When ATS-type AlAsO4 with Cd and a proton is calculated with PBE-D3, the binding of NH3 is 119 kJ/mol, the binding of H2O is 64.8 kJ/mol, the binding of PH3 is 60.7 kJ/mol and the largest sphere that passes is 5.9 Å.